- 8H-silicon carbide, initial structure: P63mc, variant 1: r²SCAN (remark: doubtful: it includes the strain energy of another functional's geometry) E − EZB -0.10 meV per atom